Calculated properties

At the r2SCAN+rVV10 level, NbH10C4OS2Cl3 [P1, No. 1] shows an average net Bader charge per Nb atom of 2.43 e, an average net Bader charge per H atom of 0.08 e, an average net Bader charge per C atom of -0.12 e, an average net Bader charge per O atom of -0.89 e, an average net Bader charge per S atom of -0.05 e and an average net Bader charge per Cl atom of -0.60 e.
According to r2SCAN meta-GGA, Zr4Al3 [P6/mmm, No. 191] has an average net Bader charge per Zr atom of 0.63 e and an average net Bader charge per Al atom of -0.84 e.
According to r2SCAN+rVV10, ZrCl3 [P63/mcm] has an average net Bader charge per Zr atom of 2.00 e and an average net Bader charge per Cl atom of -0.67 e.
According to r2SCAN meta-GGA, WMoB2 [Pmc2_1, No. 26] has an average net Bader charge per W atom of 0.83 e, an average net Bader charge per Mo atom of 0.76 e and an average net Bader charge per B atom of -0.80 e.
According to r2SCAN+rVV10, C3H2AgN3O3 [P21/c] has an average net Bader charge per Ag atom of 0.76 e, an average net Bader charge per C atom of 1.00 e, an average net Bader charge per O atom of -0.78 e, an average net Bader charge per N atom of -0.82 e and an average net Bader charge per H atom of 0.51 e.
According to r2SCAN+U, CdPuF6 [R-3m, No. 166] has an average net Bader charge per Cd atom of 1.58 e, an average net Bader charge per Pu atom of 2.79 e and an average net Bader charge per F atom of -0.73 e.
At the r2SCAN meta-GGA level, LaCu5Ag [Pnma, No. 62] shows an average net Bader charge per La atom of 1.49 e, an average net Bader charge per Cu atom of -0.22 e and an average net Bader charge per Ag atom of -0.37 e.
According to r2SCAN meta-GGA, ZnGaON [P1, No. 1] has an average net Bader charge per Zn atom of 1.20 e, an average net Bader charge per Ga atom of 1.72 e, an average net Bader charge per O atom of -1.31 e and an average net Bader charge per N atom of -1.61 e.